First-principles data

| crystal | space group | method | remark | result |
|---|---|---|---|---|
| orthorhombic Mn2V2Cr3Ru | #47 | DFT-PBEsol | doubtful | cell volume (8 atoms) 94.54 Å³ |
| Al2Cu3 | R-3m | DFT-PBEsol | - | unit-cell volume (hexagonal axes, Z = 3) 196.1 Å³ |
| trigonal Ta4MoS8 | #164 | r2SCAN+rVV10 | - | cell volume V 233.6 Å³; number of atoms in the cell 13; volume per atom 17.97 Å³ |
| SrCCl | C2/m | DFT (r2SCAN) | - | unit-cell volume (Z = 4) 284.6 Å³ |
| monoclinic CoPt2Ni6 | #12 | DFT-PBEsol | - | unit-cell volume 207.7 Å³; number of formula units Z 2 |
| InAlGaP3 | Cm | PET-MAD-S 1.6 (machine-learned potential) | - | unit cell volume 530.3 Å³; number of formula units Z 4 |
| cubic Cu2Si | #225 | PET-OMat-S (machine-learned potential) | - | cell volume 168.8 Å³; number of atoms in the cell 12; volume per atom 14.06 Å³ |
| orthorhombic Hf4TeS | #38 | DFT-PBEsol | - | cell volume 248.6 Å³; number of formula units Z 2 |
| Si2ON2 | Cmc21 | optB86b-vdW | - | conventional cell volume (20 atoms) 239.2 Å³ |
| monoclinic BiAlTe3 | #11 | r2SCAN+rVV10 | - | volume of the conventional unit cell (10 atoms) 347.6 Å³; volume per atom 34.76 Å³ |
| cubic CeZrNi4 | #216 | DFT-PBEsol | - | unit cell volume (24 atoms) 339.8 Å³; volume per atom 14.16 Å³ |
| orthorhombic Na2ThMoO6 | #36 | DFT (r2SCAN) | - | unit cell volume 599.2 Å³; number of formula units Z 4 |